tetragonal Cu₃Be₂O₅ (space group P4₂/mmc) | r2SCAN+U | maximum altermagnetic splitting ΔE_max: 1.15 eV | average altermagnetic spin splitting: 0.422 eV | altermagnetic (AM) stabilisation energy ΔE = min(E_non-AM) − min(EAM): 0.1 meV per magnetic atom
monoclinic Y₂Ni₂Te₃O₁₂ (space group C2/m) | r2SCAN+U | maximum altermagnetic splitting ΔE_max: 0.08 eV | average altermagnetic spin splitting: 0.012 eV | altermagnetic (AM) stabilisation energy ΔE = min(E_non-AM) − min(EAM): 0.9 meV per magnetic atom